Computed values

Q: What does DFT-r2SCAN give for CsVCl6 [#12]?
A: The energy relative to the R-3m structure is 0.83 meV/atom.